Simulation summary

DFT (r2SCAN) run on RbK2GaO(O2)2 (space group Cmc21) finished: unit cell volume = 616.0 Å³, number of formula units Z = 4
DFT (r2SCAN) run on Fr5HF4 (space group No. 87) finished: unit cell volume (Z = 2) = 599.9 Å³
PET-OMat-S (machine-learned potential) run on delta3-molybdenum mononitride finished: unit cell volume (Z = 8) = 161.9 Å³, volume per atom = 10.12 Å³
PET-OMAD-S (machine-learned potential) run on HfZrO4 (space group P21) finished: unit cell volume = 137.5 Å³, number of atoms in the cell = 12, volume per atom = 11.46 Å³
DFT (PBEsol) run on ordered AgIn0.5Ga0.5S0.5Se1.5 (space group No. 1) finished: volume of the unit cell (8 atoms) = 198.4 Å³
DFT-LDA run on PbSnSSe (space group No. 160) finished: conventional cell volume (hexagonal axes, 24 atoms) = 601.4 Å³
DFT (PBEsol) run on Fr4AgBr3 (space group Cmmm) finished: conventional cell volume (Z = 2) = 801.1 Å³
r2SCAN+U run on GaMoF6 (space group No. 148) finished: conventional cell volume (hexagonal axes, 24 atoms) = 305.5 Å³, volume per atom = 12.73 Å³
MS0 run on Sc3MgO (space group No. 221) finished: unit cell volume = 91.12 Å³, number of atoms in the cell = 5, volume per atom = 18.22 Å³
r2SCAN+rVV10 run on KGe2Cl5 (space group No. 140) finished: unit-cell volume (32 atoms) = 813.1 Å³, volume per atom = 25.41 Å³
MACE-MPA-0 (machine-learned potential) run on AlB2N2P (space group No. 156) finished: conventional cell volume (6 atoms) = 57.86 Å³
PET-MAD-S 1.6 (machine-learned potential) run on KIF2 (space group No. 194) finished: volume of the conventional unit cell (8 atoms) = 209.0 Å³
DFT (PBEsol) run on MnRh5Ni2 (space group No. 139) finished: cell volume V = 202.7 Å³, number of formula units Z = 2
RPBE run on copper cobalt tin sulphide (space group No. 121) finished: volume of the unit cell = 328.2 Å³, number of formula units Z = 2
MACE-MPA-0 (machine-learned potential) run on CuZnGaSe3 (space group Cm) finished: cell volume V = 555.2 Å³, number of atoms in the cell = 24, volume per atom = 23.13 Å³
HSE06+D3 run on hafnium tungstate (space group No. 164) finished: conventional cell volume = 183.4 Å³, number of atoms in the cell = 11